Al3Ru6Nb2Ti (Immm) was studied in GGA-PBEsol, where its unit cell volume (Z = 2) equals 339.1 Å³. Within GGA-PBEsol, Ga2Sc3N5 (C2/m) is found to have a unit cell volume (20 atoms) of 210.1 Å³. PdSrAs (P6_3/mmc) was studied in r2SCAN meta-GGA, where its unit cell volume (6 atoms) equals 142.4 Å³ and its volume per atom equals 23.73 Å³. Within GGA-PBEsol, Pb4Sr2TeSe5 (C2) is found to have a unit cell volume (24 atoms) of 715.5 Å³. Within DFT-LDA, Cu2SeI2 (Pmmm) is found to have a unit cell volume (Z = 1) of 144.9 Å³. Cd4SrCs (Imm2) was studied in r2SCAN meta-GGA, where its unit cell volume equals 391.4 Å³ and its number of formula units Z equals 2. MgPd2Y3 (P4/mmm) was studied in GGA-PBEsol, where its unit cell volume equals 135.2 Å³ and its number of atoms in the cell equals 6. Np3AgTl4S8 (R-3m) was studied in r2SCAN+rVV10, where its unit cell volume (hexagonal axes) equals 1241 Å³ and its number of formula units Z equals 3. Within r2SCAN+U, AlFe3O6 (P-31c) is found to have a unit cell volume (Z = 2) of 197.2 Å³. Within r2SCAN meta-GGA, PtPdNi2Si2 (P4mm) is found to have a unit cell volume (Z = 1) of 75.57 Å³ and a volume per atom of 12.59 Å³. Rb2(SH)I (P21/m) was studied in r2SCAN+rVV10, where its unit cell volume (10 atoms) equals 345.6 Å³. Within GGA-PBEsol, Bi4Mn4CaBa (Pm) (remark: not the ground state) is found to have a unit cell volume of 252.0 Å³ and a number of atoms in the cell of 10.